First-principles data

Q: What does PET-OMat-S (machine-learned potential) give for ZnLiN [F-43m]?
A: The unit-cell volume is 119.5 Å³, the number of formula units Z is 4 and the volume per atom is 9.958 Å³.

Q: What does r²SCAN+rVV10 give for Ba$_3$P$_2$O$_2$S$_6$ [P-3m1]?
A: The unit-cell volume is 314.1 Å³ and the number of atoms in the cell is 13.